With r2SCAN meta-GGA, we obtain for ZnAl10O16 (R3m) (at 300 K) a frequency below which heat is carried in 100 nm grains (50%) of 135 cm-1 and a frequency below which heat is carried in 100 nm grains (90%) of 299 cm-1.
With r2SCAN meta-GGA, we obtain for orthorhombic Y$_2$Se$_2$S (Cmcm) (at 300 K) a frequency below which heat is carried in 100 nm grains (50%) of 92 cm-1 and a frequency below which heat is carried in 100 nm grains (90%) of 223 cm-1.
Calculations on trigonal IrAlBiO$_6$ (P$\bar{3}$1c) (at 600 K) with r2SCAN meta-GGA yield a frequency below which heat is carried in 100 nm grains (50%) of 67 cm-1 and a frequency below which heat is carried in 100 nm grains (90%) of 325 cm-1.
With r2SCAN+rVV10, we obtain for orthorhombic Ga$_5$P$_3$Te$_3$ (Pmm2) (at 300 K) a frequency below which heat is carried in 100 nm grains (50%) of 63 cm-1 and a frequency below which heat is carried in 100 nm grains (90%) of 126 cm-1.
Calculations on orthorhombic HfLa$_2$Se$_5$ (Pnma) (at 300 K) with r2SCAN meta-GGA yield a frequency below which heat is carried in 100 nm grains (50%) of 43 cm-1 and a frequency below which heat is carried in 100 nm grains (90%) of 120 cm-1.
With r2SCAN meta-GGA, we obtain for orthorhombic SrSc$_2$O$_4$ (strontium scandate) (Cmcm) (at 300 K) a frequency below which heat is carried in 100 nm grains (50%) of 123 cm-1 and a frequency below which heat is carried in 100 nm grains (90%) of 298 cm-1.
With r2SCAN meta-GGA, we obtain for tetragonal Au$_2$Sr$_4$BaO$_8$ (I4/mmm) (at 600 K) a frequency below which heat is carried in 100 nm grains (50%) of 62 cm-1 and a frequency below which heat is carried in 100 nm grains (90%) of 287 cm-1.
Calculations on rhombohedral OsSr$_3$LiO$_6$ (R$\bar{3}$c) (at 300 K) with r2SCAN meta-GGA yield a frequency below which heat is carried in 100 nm grains (50%) of 71 cm-1 and a frequency below which heat is carried in 100 nm grains (90%) of 194 cm-1.
With r2SCAN+rVV10, we obtain for monoclinic SnZnSbP (Cc) (at 300 K) a frequency below which heat is carried in 100 nm grains (50%) of 55 cm-1 and a frequency below which heat is carried in 100 nm grains (90%) of 116 cm-1.
Calculations on CaAl2Si2-type BaCd2As2 (P-3m1) (at 300 K) with r2SCAN+rVV10 yield a frequency below which heat is carried in 100 nm grains (50%) of 47 cm-1 and a frequency below which heat is carried in 100 nm grains (90%) of 76 cm-1.
Calculations on TlBiSe2 (R-3m) (at 300 K) with r2SCAN+rVV10 yield a frequency below which heat is carried in 100 nm grains (50%) of 32 cm-1 and a frequency below which heat is carried in 100 nm grains (90%) of 109 cm-1.
Calculations on rhombohedral ZrNI (zirconium nitride iodide) (R$\bar{3}$m) (at 600 K) with r2SCAN+rVV10 yield a frequency below which heat is carried in 100 nm grains (50%) of 74 cm-1 and a frequency below which heat is carried in 100 nm grains (90%) of 164 cm-1.